Simulation summary

Pd2Fe7 [P-31m] | DFT-r2SCAN | volumetric mass density: 8.597 g/cm^3 | average nearest-neighbor distance: 2.543 Å | lattice parameter along the a axis: 4.666 Å | c: 6.185 Å
Ag2MgO4 [I41/amd, No. 141] | r2SCAN+U+rVV10 | volumetric mass density: 5.49 g/cm^3 | signed distance to the hull of all other phases (positive above): 139 meV/atom